Formula, Symmetry, System, Functional, Remark, Result
"Cr3Si/Si(001) Schottky junction, with Ca segregated at the interface", -, -, r²SCAN, -, interface energy 1.42 J/m²
monoclinic SrCaSn3O8, No. 8, -, B3LYP, -, transverse speed of sound in a polycrystal 3.006 km/s; elastic Debye temperature 407.9 K
Sc4Zn3Si, R-3m, -, GGA-PBEsol, without LO-TO splitting, top optical phonon 307 cm-1
monoclinic NaAgPuS3, No. 11, -, r²SCAN, -, "sizes of spin moments (with spin-orbit coupling, Pu) 3.84 μB; net spin moment (with spin-orbit coupling) 3.86 μB per formula unit"
triclinic C12H12N8NiO, No. 2, -, r²SCAN+rVV10 shifted to the HSE06 gap, -, refractive index at long wavelengths 1.67; electronic permittivity 2.78; refractive index at 589 nm 1.69; birefringence at long wavelengths 0.169; birefringence at 589 nm 0.178; Abbe number 41
HfSe3(101) on a Cu2CdGeTe4(103) substrate, -, -, r²SCAN+rVV10, -, work of separation 0.312 J/m²; shortest distance across 2.35 Å; interface dipole 0.189 eV
tetragonal ordered Ge0.5Si0.5S2, No. 82, sulfur antisite on the germanium site, r²SCAN with HSE06 band edges, -, unpaired electrons (charge +2) 0.00; unpaired electrons (charge +1) 1; unpaired electrons (charge 0) 0.00; unpaired electrons (charge -1) 1; unpaired electrons (charge -2) 0.00
Y2Pt4AgGe3, P-4m2, -, r²SCAN, -, nearest neighbours (Pt–Ge) 2.37 Å; nearest neighbours (Pt–Ag) 2.70 Å; nearest neighbours (Y–Pt) 3.06 Å
Ti4FeRu, Amm2, -, r²SCAN, -, energy of formation -0.34 eV/atom
rhombohedral Cs3Pa3ZrTe8, No. 166, -, r²SCAN+rVV10, -, "sizes of spin moments (with spin-orbit coupling, Pa) 1.24 μB; sizes of spin moments (with spin-orbit coupling, Zr) 0.61 μB"
TlIn2PuCl6, P21/c, -, r²SCAN+U, -, net moment 0.50 μB/atom
SrCaSi4, I-4m2, -, r²SCAN, -, width of hyperbolic range 0.00 eV; mean interband ε2 from 800 to 2500 nm 34